Computed values

cubic NiLiH3 (111) [Pm-3m], outermost layer LiH3, subsurface Ni and, on the other side, outermost layer Ni, subsurface LiH3 by r²SCAN → avg. surface energy γ_s 1.30 J/m^2, isotropic part of the mean tensile surface stress 0.8 N/m
hexagonal Cu4Zr3Si2 (11-21) [P-62m], outermost layer 2 Si, subsurface 2 Zr and, on the other side, outermost layer 2 Cu, subsurface Zr by r²SCAN → avg. surface energy γ_s 1.95 J/m^2, isotropic part of the mean tensile surface stress 1.6 N/m
monoclinic SnCdAg2SeS3 (11-2) [Cm], outermost layer Ag, subsurface S and, on the other side, outermost layer Se, subsurface Sn by r²SCAN+rVV10 → avg. surface energy γ_s 0.55 J/m^2, isotropic part of the mean tensile surface stress 0.3 N/m
orthorhombic SnNi4La (110) [Cmmm], outermost layer half a layer of Ni, subsurface NiSn and, on the other side, outermost layer half a layer of Ni, subsurface LaNi by r²SCAN → avg. surface energy γ_s 1.51 J/m^2, isotropic part of the mean tensile surface stress 1.9 N/m